Simulation summary

[r²SCAN+rVV10] WMoSe2S2 [P-6m2]: effective mass of conduction electrons within the a–b plane = 0.43 m_e
[r2SCAN meta-GGA] starovaite (KCu5V3O13): electron effective mass m_e* at 3° to [110] = 2.6 m_e, electron effective mass m_e* at 20° to [1−10] = 6.4 m_e
[r²SCAN+rVV10] RbLuMgSe3 [Cmcm]: m_e* along a = 0.25 m_e, effective electron mass in the b direction = 1.1 m_e, c-axis electron effective mass = 1.1 m_e
[r2SCAN meta-GGA] KCa(CO3)F [P-6m2]: effective mass of conduction electrons within the a–b plane = 0.66 m_e, c-axis electron effective mass = 0.55 m_e
[r2SCAN meta-GGA] CaLa2GeO6 [R-3]: effective mass of conduction electrons within the a–b plane = 7.2 m_e, c-axis electron effective mass = 9.0 m_e
[r2SCAN meta-GGA] SrReO3 [C2/m]: electron effective mass m_e* at 27° to [101] = 2.9 m_e, electron effective mass perpendicular to that direction = 1.8 m_e
[r²SCAN+rVV10] CsLuP2Se7 [C2]: electron effective mass at 9° from the normal to the bc plane = 0.29 m_e, effective electron mass in the b direction = 0.48 m_e, effective electron mass at 9° to the c direction = 3.0 m_e
[r²SCAN+rVV10] AgBiNpS4 [Imma]: effective electron mass in the b direction = 4.7 m_e, c-axis electron effective mass = 9.7 m_e, m_e* along a = 22 m_e
[r²SCAN+rVV10] RbAgBrF [P-6m2]: effective mass of conduction electrons within the a–b plane = 0.29 m_e, c-axis electron effective mass = 0.40 m_e
[r²SCAN+U] LiInMo3O8 [P3m1]: effective mass of conduction electrons within the a–b plane = 4.2 m_e, c-axis electron effective mass = 7.2 m_e
[r2SCAN meta-GGA] Am(OH)2Cl [P21/m]: effective electron mass in the b direction = 12 m_e
[r²SCAN+U+rVV10] CrP5O15 [Pc]: electron effective mass at 7° from the normal to the bc plane = 13 m_e
[r2SCAN meta-GGA] Ag3BiS3 [R3c]: effective mass of conduction electrons within the a–b plane = 0.51 m_e, c-axis electron effective mass = 0.41 m_e
[r²SCAN+rVV10] C4H6Cl4Cu4N4 [P21/c]: electron effective mass m_e* at 6° to [101] = 5.2 m_e, effective mass of electrons at an angle of 26° to the crystallographic a axis = 8.4 m_e, effective electron mass in the b direction = 9.6 m_e
[r²SCAN+rVV10] Rb2MgNpS4 [P2/m]: effective electron mass in the b direction = 2.7 m_e, m_e* along a = 24 m_e
[r²SCAN+rVV10] Cs2LuScS4 [P-3m1]: effective mass of conduction electrons within the a–b plane = 0.57 m_e, c-axis electron effective mass = 0.91 m_e